[HSE06 + spin-orbit coupling] Zn2SiTe4 (No. 121), valence-band holes: Seebeck coefficient at 600 K (doping 1e+18 per cm³) = 611 μV/K, Seebeck coefficient at 600 K (doping 1e+19 per cm³) = 414 μV/K, Seebeck coefficient at 600 K (doping 1e+20 per cm³) = 224 μV/K, Seebeck coefficient at 600 K (doping 1e+21 per cm³) = 82 μV/K
[r2SCAN + spin-orbit coupling] InGaAsP (No. 160), CB electrons (remark: The undoped crystal's own electrons and holes change the coefficient by 10 μV/K or more up to 10¹⁸ per cm³ at 600 K and up to 10¹⁹ at 900 K, and the second set's often at heavier doping and lower temperature too. Those values hang on the gap, and on giving electrons and holes the same relaxation time. r2SCAN usually makes a gap too narrow. HSE06 gives these bands a gap of 0.61 eV): Seebeck coefficient at 600 K (doping 1e+18 per cm³) = -231 μV/K, Seebeck coefficient at 600 K (doping 1e+19 per cm³) = -122 μV/K, Seebeck coefficient at 600 K (doping 1e+20 per cm³) = -73 μV/K
[HSE06 + spin-orbit coupling] Al2O3 (No. 33), CB electrons: Seebeck coefficient at 600 K (doping 1e+18 per cm³) = -460 μV/K, Seebeck coefficient at 600 K (doping 1e+19 per cm³) = -266 μV/K, Seebeck coefficient at 600 K (doping 1e+20 per cm³) = -101 μV/K
[r2SCAN + spin-orbit coupling] Ca2Ga2O5 (No. 46), CB electrons: Seebeck coefficient at 600 K (doping 1e+18 per cm³) = -443 μV/K, Seebeck coefficient at 600 K (doping 1e+19 per cm³) = -249 μV/K, Seebeck coefficient at 600 K (doping 1e+20 per cm³) = -91 μV/K
[HSE06 + spin-orbit coupling] Cs2NaVO4 (No. 11), valence-band holes (remark: The holes are so heavy that they may hop rather than move in bands, which the calculation assumes): Seebeck coefficient at 600 K (doping 1e+18 per cm³) = 870 μV/K, Seebeck coefficient at 600 K (doping 1e+19 per cm³) = 671 μV/K, Seebeck coefficient at 600 K (doping 1e+20 per cm³) = 473 μV/K, Seebeck coefficient at 600 K (doping 1e+21 per cm³) = 275 μV/K
[HSE06 + spin-orbit coupling] Ba2GeTe2S2 (No. 11), valence-band holes: Seebeck coefficient at 600 K (doping 1e+18 per cm³) = 524 μV/K, Seebeck coefficient at 600 K (doping 1e+19 per cm³) = 329 μV/K, Seebeck coefficient at 600 K (doping 1e+20 per cm³) = 153 μV/K, Seebeck coefficient at 600 K (doping 1e+21 per cm³) = 40 μV/K
[r2SCAN + spin-orbit coupling] SrAs2O6 (No. 193), CB electrons: Seebeck coefficient at 600 K (doping 1e+18 per cm³) = -492 μV/K, Seebeck coefficient at 600 K (doping 1e+19 per cm³) = -296 μV/K, Seebeck coefficient at 600 K (doping 1e+20 per cm³) = -126 μV/K
[HSE06 + spin-orbit coupling] Sr2CaO3 (No. 70), valence-band holes: Seebeck coefficient at 600 K (doping 1e+18 per cm³) = 791 μV/K, Seebeck coefficient at 600 K (doping 1e+19 per cm³) = 593 μV/K, Seebeck coefficient at 600 K (doping 1e+20 per cm³) = 397 μV/K, Seebeck coefficient at 600 K (doping 1e+21 per cm³) = 214 μV/K
[r2SCAN + spin-orbit coupling] ZnBeSe2 (No. 115), CB electrons: Seebeck coefficient at 600 K (doping 1e+18 per cm³) = -516 μV/K, Seebeck coefficient at 600 K (doping 1e+19 per cm³) = -328 μV/K, Seebeck coefficient at 600 K (doping 1e+20 per cm³) = -182 μV/K, Seebeck coefficient at 600 K (doping 1e+21 per cm³) = -85 μV/K
[HSE06 + spin-orbit coupling] RhPSe (P213), electrons: Seebeck coefficient at 600 K (doping 1e+18 per cm³) = -796 μV/K, Seebeck coefficient at 600 K (doping 1e+19 per cm³) = -598 μV/K, Seebeck coefficient at 600 K (doping 1e+20 per cm³) = -400 μV/K, Seebeck coefficient at 600 K (doping 1e+21 per cm³) = -212 μV/K
[r2SCAN + spin-orbit coupling] columbite-type MgV2O6, CB electrons (remark: The electrons are so heavy that they may hop rather than move in bands, which the calculation assumes): Seebeck coefficient at 600 K (doping 1e+18 per cm³) = -813 μV/K, Seebeck coefficient at 600 K (doping 1e+19 per cm³) = -615 μV/K, Seebeck coefficient at 600 K (doping 1e+20 per cm³) = -417 μV/K, Seebeck coefficient at 600 K (doping 1e+21 per cm³) = -222 μV/K
[r2SCAN + spin-orbit coupling] Zn3BeSe4 (No. 215), valence-band holes: Seebeck coefficient at 600 K (doping 1e+18 per cm³) = 625 μV/K, Seebeck coefficient at 600 K (doping 1e+19 per cm³) = 428 μV/K, Seebeck coefficient at 600 K (doping 1e+20 per cm³) = 238 μV/K, Seebeck coefficient at 600 K (doping 1e+21 per cm³) = 98 μV/K
[HSE06 + spin-orbit coupling] Y2MgTe4 (C2/m), electrons: Seebeck coefficient at 600 K (doping 1e+18 per cm³) = -657 μV/K, Seebeck coefficient at 600 K (doping 1e+19 per cm³) = -460 μV/K, Seebeck coefficient at 600 K (doping 1e+20 per cm³) = -268 μV/K, Seebeck coefficient at 600 K (doping 1e+21 per cm³) = -100 μV/K
[r2SCAN + spin-orbit coupling] Cs3SiF7 (No. 127), CB electrons: Seebeck coefficient at 600 K (doping 1e+18 per cm³) = -481 μV/K, Seebeck coefficient at 600 K (doping 1e+19 per cm³) = -285 μV/K, Seebeck coefficient at 600 K (doping 1e+20 per cm³) = -114 μV/K
[r2SCAN + spin-orbit coupling] Rb6OBr4 (No. 167), CB electrons: Seebeck coefficient at 600 K (doping 1e+18 per cm³) = -463 μV/K, Seebeck coefficient at 600 K (doping 1e+19 per cm³) = -268 μV/K, Seebeck coefficient at 600 K (doping 1e+20 per cm³) = -103 μV/K
[r2SCAN + spin-orbit coupling] alpha-ZnP2O6, valence-band holes: Seebeck coefficient at 600 K (doping 1e+18 per cm³) = 846 μV/K, Seebeck coefficient at 600 K (doping 1e+19 per cm³) = 647 μV/K, Seebeck coefficient at 600 K (doping 1e+20 per cm³) = 449 μV/K, Seebeck coefficient at 600 K (doping 1e+21 per cm³) = 254 μV/K
[HSE06 + spin-orbit coupling] Cu2ZnSiSeS3 (Cm), electrons: Seebeck coefficient at 600 K (doping 1e+18 per cm³) = -397 μV/K, Seebeck coefficient at 600 K (doping 1e+19 per cm³) = -209 μV/K, Seebeck coefficient at 600 K (doping 1e+20 per cm³) = -94 μV/K
[HSE06 + spin-orbit coupling] NaBa4Bi3O12 (Im-3m), electrons: Seebeck coefficient at 600 K (doping 1e+18 per cm³) = -444 μV/K, Seebeck coefficient at 600 K (doping 1e+19 per cm³) = -250 μV/K, Seebeck coefficient at 600 K (doping 1e+20 per cm³) = -92 μV/K
[HSE06 + spin-orbit coupling] KScF4 (No. 12), CB electrons: Seebeck coefficient at 600 K (doping 1e+18 per cm³) = -701 μV/K, Seebeck coefficient at 600 K (doping 1e+19 per cm³) = -502 μV/K, Seebeck coefficient at 600 K (doping 1e+20 per cm³) = -302 μV/K, Seebeck coefficient at 600 K (doping 1e+21 per cm³) = -94 μV/K
[r2SCAN + spin-orbit coupling] AgPt2Se3 (No. 164), valence-band holes (remark: The undoped crystal's own electrons and holes change the coefficient by 10 μV/K or more up to 10¹⁹ per cm³ at 300 K, up to 10²⁰ at 600 K and up to 10²¹ at 900 K, and the second set's often at heavier doping and lower temperature too. Those values, of which some even have their sign reversed, hang on the gap, and on giving electrons and holes the same relaxation time. r2SCAN usually makes a gap too narrow. HSE06 gives these bands a gap of 0.55 eV): Seebeck coefficient at 600 K (doping 1e+18 per cm³) = -226 μV/K, Seebeck coefficient at 600 K (doping 1e+19 per cm³) = -190 μV/K, Seebeck coefficient at 600 K (doping 1e+20 per cm³) = 199 μV/K, Seebeck coefficient at 600 K (doping 1e+21 per cm³) = 156 μV/K
[r2SCAN + spin-orbit coupling] Sr5SnSe6 (No. 12), valence-band holes: Seebeck coefficient at 600 K (doping 1e+18 per cm³) = 739 μV/K, Seebeck coefficient at 600 K (doping 1e+19 per cm³) = 540 μV/K, Seebeck coefficient at 600 K (doping 1e+20 per cm³) = 342 μV/K, Seebeck coefficient at 600 K (doping 1e+21 per cm³) = 138 μV/K
[r2SCAN + spin-orbit coupling] double perovskite LiSr2ReO6 (No. 87), CB electrons: Seebeck coefficient at 600 K (doping 1e+18 per cm³) = -711 μV/K, Seebeck coefficient at 600 K (doping 1e+19 per cm³) = -513 μV/K, Seebeck coefficient at 600 K (doping 1e+20 per cm³) = -318 μV/K, Seebeck coefficient at 600 K (doping 1e+21 per cm³) = -144 μV/K
[HSE06 + spin-orbit coupling] BaCaGeS4 (No. 11), CB electrons: Seebeck coefficient at 600 K (doping 1e+18 per cm³) = -600 μV/K, Seebeck coefficient at 600 K (doping 1e+19 per cm³) = -404 μV/K, Seebeck coefficient at 600 K (doping 1e+20 per cm³) = -225 μV/K, Seebeck coefficient at 600 K (doping 1e+21 per cm³) = -100 μV/K
[r2SCAN + spin-orbit coupling] CdSO4 (No. 63), CB electrons: Seebeck coefficient at 600 K (doping 1e+18 per cm³) = -479 μV/K, Seebeck coefficient at 600 K (doping 1e+19 per cm³) = -284 μV/K, Seebeck coefficient at 600 K (doping 1e+20 per cm³) = -113 μV/K